Rb2LiIrBr6 (P-3m1)
functional: r2SCAN+SOC
unit cell volume (10 atoms): 305.5 Å³
volume per atom: 30.55 Å³

NbRh3 (P63/mmc)
functional: PET-OMAD-S (machine-learned potential)
volume of the unit cell (8 atoms): 113.7 Å³

Ag2 Hg1 S1 Si1 Te3 (Cm)
functional: LDA
unit-cell volume: 440.2 Å³
number of atoms in the cell: 16
volume per atom: 27.51 Å³

Sc5Rh2 (C2/c)
functional: r2SCAN
conventional cell volume: 590.5 Å³
number of formula units Z: 4